Simulation summary

| Crystal | Space group | Functional | Result |
|---|---|---|---|
| ordered AlTe0.5Se0.5 | Fmmm | MACE-MPA-0 (machine-learned potential) | volume of the conventional unit cell 849.5 Å³; number of atoms in the cell 32; volume per atom 26.55 Å³ |
| CdClI | C2/m | rev-vdW-DF2 | conventional cell volume (Z = 4) 367.3 Å³ |
| RaAg2SnS4 (radium silver tin sulfide) | P3121 | DFT (r2SCAN) | unit cell volume (Z = 3) 642.7 Å³; volume per atom 26.78 Å³ |
| MgB2GeO6 | R-3 | DFT (LDA) | unit-cell volume (hexagonal axes, Z = 3) 255.5 Å³ |
| KSrHgBi intermetallic | F-43m | r²SCAN+D3(BJ) | cell volume 535.4 Å³; number of formula units Z 4 |
| Mg5Ni intermetallic | P4/mmm | hybrid DFT (HSE06) | unit cell volume 117.6 Å³; number of atoms in the cell 6 |
| SiGe | P21/m | MACE-MPA-0 (machine-learned potential) | unit-cell volume (8 atoms) 173.9 Å³; volume per atom 21.73 Å³ |
| Ga2PAs | Ima2 | GFN1-xTB (tight binding) | unit cell volume 741.5 Å³; number of formula units Z 8 |
| Pb4Nb2O9 (lead niobium oxide) | P63/m | SevenNet-l3i5 (machine-learned potential) | unit-cell volume 502.3 Å³; number of formula units Z 2 |
| Zr3GeO8 | P-43m | DFT (PBEsol) | unit cell volume (Z = 1) 128.5 Å³ |
| LaGa4Am3O12 | Pm | DFT (r2SCAN) | volume of the unit cell (Z = 1) 231.4 Å³; volume per atom 11.57 Å³ |
| GaAlInP3 | P3m1 | PET-MAD-S 1.6 (machine-learned potential) | volume of the unit cell (6 atoms) 132.7 Å³ |